Tl2YCuCl6 [R3, #146] was studied in r2SCAN+rVV10, where its unit cell volume (hexagonal axes) equals 804.9 Å³, its number of formula units Z equals 3 and its volume per atom equals 26.83 Å³.